DFT results

orthorhombic CaSb₃O₇ (Pnma), start: PBEsol by G0W0 from PBEsol → quasiparticle weight Z at the Fermi level by G0W0 from PBEsol 0.542, narrowing of the bands at the Fermi level by G0W0 from PBEsol -16 %, occupied bandwidth by G0W0 from PBEsol 6.85 eV